Simulation summary

Within r²SCAN, Pd8Si2Te (C2/m) is found to have an elastic constant (C46) of 2.6 GPa.

Within r²SCAN, Ce<sub>2</sub>Ni<sub>5</sub>B<sub>4</sub> (No. 12) is found to have an elastic constant (C11) of 294 GPa, an elastic constant (C12) of 113 GPa, an elastic constant (C13) of 73.2 GPa, an elastic constant (C22) of 217 GPa, an elastic constant (C23) of 95.0 GPa and an elastic constant (C33) of 238 GPa.

Within r²SCAN, AgNiSe3 (C2/m) is found to have an elastic constant (C11) of 95.8 GPa, an elastic constant (C12) of 47.8 GPa, an elastic constant (C13) of 52.6 GPa, an elastic constant (C22) of 100 GPa, an elastic constant (C23) of 57.7 GPa and an elastic constant (C33) of 150 GPa.

Within r²SCAN, Ca<sub>8</sub>Al<sub>3</sub> (No. 2) is found to have an elastic constant (C44) of 21.0 GPa, an elastic constant (C55) of 21.3 GPa, an elastic constant (C66) of 20.5 GPa, an elastic constant (C14) of 0.2 GPa, an elastic constant (C15) of 1.2 GPa and an elastic constant (C16) of 0.8 GPa.

C<sub>10</sub>H<sub>11</sub>NO<sub>4</sub> (No. 2) was studied in r²SCAN+rVV10, where its elastic constant (C45) equals -9.2 GPa, its elastic constant (C46) equals 6.4 GPa and its elastic constant (C56) equals -4.4 GPa.

Mg<sub>3</sub>Ir<sub>2</sub>PdIn<sub>3</sub> (No. 189) was studied in r²SCAN, where its elastic constant (C11) equals 191 GPa, its elastic constant (C12) equals 108 GPa, its elastic constant (C13) equals 72.8 GPa, its elastic constant (C33) equals 132 GPa and its elastic constant (C44) equals 43.9 GPa.

Within r²SCAN, La3Ni2Ge7 (Cmmm) is found to have an elastic constant (C44) of 43.5 GPa, an elastic constant (C55) of 63.4 GPa and an elastic constant (C66) of 52.8 GPa.

Within r²SCAN, YScPd<sub>2</sub> (No. 123) is found to have an elastic constant (C11) of 159 GPa, an elastic constant (C12) of 76.9 GPa, an elastic constant (C13) of 82.2 GPa, an elastic constant (C33) of 165 GPa, an elastic constant (C44) of 33.8 GPa and an elastic constant (C66) of 36.8 GPa.

Within r²SCAN+rVV10, CaLa5Se6 (C2/m) is found to have an elastic constant (C11) of 119 GPa, an elastic constant (C12) of 38.9 GPa, an elastic constant (C13) of 57.4 GPa, an elastic constant (C22) of 119 GPa, an elastic constant (C23) of 57.8 GPa and an elastic constant (C33) of 99.1 GPa.

Within r²SCAN, V<sub>6</sub>Mo<sub>5</sub>Ru (No. 71) is found to have an elastic constant (C11) of 362 GPa, an elastic constant (C12) of 150 GPa, an elastic constant (C13) of 222 GPa, an elastic constant (C22) of 437 GPa, an elastic constant (C23) of 148 GPa and an elastic constant (C33) of 368 GPa.

Na<sub>5</sub>Y<sub>4</sub>Si<sub>4</sub>O<sub>16</sub>F (No. 82) was studied in r²SCAN, where its elastic constant (C16) equals -6.9 GPa.

Within r²SCAN, Sr<sub>3</sub>N<sub>2</sub> (No. 148) is found to have an elastic constant (C11) of 95.0 GPa, an elastic constant (C12) of 38.3 GPa, an elastic constant (C13) of 25.8 GPa, an elastic constant (C33) of 65.7 GPa, an elastic constant (C44) of 20.2 GPa and an elastic constant (C14) of 1.3 GPa.

Within r²SCAN+rVV10, Ba<sub>2</sub>P<sub>2</sub>S<sub>6</sub> (No. 14) is found to have an elastic constant (C46) of -5.3 GPa.

Within r²SCAN+rVV10, Ni<sub>2</sub>MnS<sub>6</sub> (No. 12) is found to have an elastic constant (C11) of 31.4 GPa, an elastic constant (C12) of 15.4 GPa, an elastic constant (C13) of 19.0 GPa, an elastic constant (C22) of 166 GPa, an elastic constant (C23) of 41.6 GPa and an elastic constant (C33) of 150 GPa.

HfPd7Ge2 (I4/mmm) was studied in r²SCAN, where its elastic constant (C11) equals 235 GPa, its elastic constant (C12) equals 153 GPa, its elastic constant (C13) equals 127 GPa, its elastic constant (C33) equals 241 GPa, its elastic constant (C44) equals 63.1 GPa and its elastic constant (C66) equals 89.0 GPa.

LaMgON (No. 29) was studied in r²SCAN, where its elastic constant (C44) equals 53.6 GPa, its elastic constant (C55) equals 50.4 GPa and its elastic constant (C66) equals 53.9 GPa.

Within r²SCAN, Nb<sub>2</sub>Mn<sub>3</sub>Al (No. 194) is found to have an elastic constant (C11) of 254 GPa, an elastic constant (C12) of 36.3 GPa, an elastic constant (C13) of 44.9 GPa, an elastic constant (C33) of 259 GPa and an elastic constant (C44) of 99.2 GPa.

Ru<sub>2</sub>RhGa<sub>3</sub> (No. 65) was studied in r²SCAN, where its elastic constant (C11) equals 361 GPa, its elastic constant (C12) equals 148 GPa, its elastic constant (C13) equals 160 GPa, its elastic constant (C22) equals 362 GPa, its elastic constant (C23) equals 156 GPa and its elastic constant (C33) equals 350 GPa.

AgAlSiTe<sub>4</sub> (No. 82) was studied in r²SCAN+rVV10, where its elastic constant (C11) equals 50.8 GPa, its elastic constant (C12) equals 22.7 GPa, its elastic constant (C13) equals 29.6 GPa, its elastic constant (C33) equals 51.8 GPa, its elastic constant (C44) equals 27.2 GPa and its elastic constant (C66) equals 25.8 GPa.

Mg<sub>4</sub>Zn<sub>2</sub>Ga<sub>5</sub> (No. 10) was studied in r²SCAN, where its elastic constant (C46) equals -0.9 GPa.

Within r²SCAN, RhPd<sub>9</sub>Cu<sub>2</sub> (No. 123) is found to have an elastic constant (C11) of 228 GPa, an elastic constant (C12) of 160 GPa, an elastic constant (C13) of 160 GPa, an elastic constant (C33) of 226 GPa, an elastic constant (C44) of 88.3 GPa and an elastic constant (C66) of 90.9 GPa.

Within r²SCAN, ZrWIr<sub>6</sub> (No. 187) is found to have an elastic constant (C11) of 593 GPa, an elastic constant (C12) of 197 GPa, an elastic constant (C13) of 185 GPa, an elastic constant (C33) of 663 GPa and an elastic constant (C44) of 167 GPa.

Mg2SnSiP4 (I-4) was studied in r²SCAN, where its elastic constant (C11) equals 106 GPa, its elastic constant (C12) equals 51.2 GPa, its elastic constant (C13) equals 58.0 GPa, its elastic constant (C33) equals 88.3 GPa, its elastic constant (C44) equals 47.5 GPa and its elastic constant (C66) equals 40.5 GPa.

Within r²SCAN+rVV10, Na<sub>5</sub>AgAs<sub>2</sub> (No. 194) (remark: elastically unstable) is found to have an elastic constant (C11) of 53.2 GPa, an elastic constant (C12) of 19.7 GPa, an elastic constant (C13) of 7.2 GPa, an elastic constant (C33) of 76.4 GPa and an elastic constant (C44) of -5.5 GPa.

NbVMo<sub>2</sub>B<sub>4</sub> (No. 38) was studied in r²SCAN, where its elastic constant (C11) equals 581 GPa, its elastic constant (C12) equals 176 GPa, its elastic constant (C13) equals 161 GPa, its elastic constant (C22) equals 523 GPa, its elastic constant (C23) equals 181 GPa and its elastic constant (C33) equals 564 GPa.

Within r²SCAN+rVV10, C12H10Br4Hg2N4 (P-1) is found to have an elastic constant (C24) of 2.6 GPa, an elastic constant (C25) of -1.4 GPa, an elastic constant (C26) of -7.5 GPa, an elastic constant (C34) of 1.1 GPa, an elastic constant (C35) of -7.5 GPa and an elastic constant (C36) of -0.2 GPa.

Na4FeO3 (Cc) was studied in r²SCAN+U and HSE06, where its elastic constant (C11) equals 79.2 GPa, its elastic constant (C12) equals 40.2 GPa, its elastic constant (C13) equals 35.4 GPa, its elastic constant (C22) equals 93.8 GPa, its elastic constant (C23) equals 33.0 GPa and its elastic constant (C33) equals 76.4 GPa.

Ba<sub>2</sub>Mn(HPO<sub>4</sub>)<sub>2</sub>(H<sub>2</sub>PO<sub>4</sub>)<sub>2</sub> (No. 14) was studied in r²SCAN+U, where its elastic constant (C46) equals -4.2 GPa.

C7H9ClN4O4S (P-1) was studied in r²SCAN+rVV10, where its elastic constant (C44) equals 11.7 GPa, its elastic constant (C55) equals 8.0 GPa, its elastic constant (C66) equals 5.3 GPa, its elastic constant (C14) equals -1.9 GPa, its elastic constant (C15) equals 1.2 GPa and its elastic constant (C16) equals 0.1 GPa.

Within r²SCAN, Y6N5F (C2/m) is found to have an elastic constant (C11) of 287 GPa, an elastic constant (C12) of 75.7 GPa, an elastic constant (C13) of 81.0 GPa, an elastic constant (C22) of 293 GPa, an elastic constant (C23) of 81.5 GPa and an elastic constant (C33) of 290 GPa.

Within r²SCAN+rVV10, C5H12CdCl3N (Cc) is found to have an elastic constant (C46) of -1.1 GPa.

Within r²SCAN, InZr<sub>5</sub>S<sub>8</sub> (No. 12) is found to have an elastic constant (C11) of 99.3 GPa, an elastic constant (C12) of 24.2 GPa, an elastic constant (C13) of 39.9 GPa, an elastic constant (C22) of 126 GPa, an elastic constant (C23) of 43.7 GPa and an elastic constant (C33) of 78.1 GPa.